Task: estimate the r²SCAN+rVV10 result for EuGe₃I₈ (P3m1, No. 156).
Answer: spin splitting between the valence band edges 1.89 eV and energy of the other spin channel's band edge above the conduction band minimum 0.00 eV

Q: What does PBEsol give for a neutral vacant Co site (6-fold site) in BCo₄Gd (P6/mmm, No. 191) (supercell of 36 atoms) (remark: doubtful: a reported test of magnetic order or of stability may not show what is said of it)?
A: The M_tot per cell is 59.42 μB.